Computed values

Q: What does Boltzmann equation in r²SCAN+rVV10 give for tetragonal magnesium zinc phosphide (MgZn2P2) (#137) (temperature: 300)?
A: The isotropically averaged lattice contribution to the thermal conductivity at 300 K (vdW-corrected r2SCAN) is 2.11 W/mK, the lowest directional κL at 300 K (r2SCAN, phonon BTE) is 2.11 W/mK, the ratio of maximum to minimum directional lattice thermal conductivity at 300 K from the Boltzmann transport equation with the r2SCAN functional is 1.00, the mean fractional phonon linewidth at T = 300 K from r²SCAN Boltzmann transport calculations is 3.40 % and the fractional contribution of intermode tunnelling to κph at T = 300 K from the phonon Boltzmann equation in r2SCAN is 16.00 %.

Q: What does Boltzmann equation in r²SCAN+rVV10 give for cubic gallium aluminum antimonide (GaAl7Sb8) (#216) (temperature: 300)?
A: The isotropically averaged lattice contribution to the thermal conductivity at 300 K (vdW-corrected r2SCAN) is 41.5 W/mK, the lowest directional κL at 300 K (r2SCAN, phonon BTE) is 41.54 W/mK, the ratio of maximum to minimum directional lattice thermal conductivity at 300 K from the Boltzmann transport equation with the r2SCAN functional is 1.00 and the mean fractional phonon linewidth at T = 300 K from r²SCAN Boltzmann transport calculations is 0.26 %.

Q: What does Boltzmann equation in r²SCAN+rVV10 give for tetragonal BeGa2GeN4 (#121) (temperature: 300)?
A: The isotropically averaged lattice contribution to the thermal conductivity at 300 K (vdW-corrected r2SCAN) is 81.3 W/mK, the lowest directional κL at 300 K (r2SCAN, phonon BTE) is 77.83 W/mK, the ratio of maximum to minimum directional lattice thermal conductivity at 300 K from the Boltzmann transport equation with the r2SCAN functional is 1.14, the mean fractional phonon linewidth at T = 300 K from r²SCAN Boltzmann transport calculations is 0.28 % and the fractional contribution of intermode tunnelling to κph at T = 300 K from the phonon Boltzmann equation in r2SCAN is 0.20 %.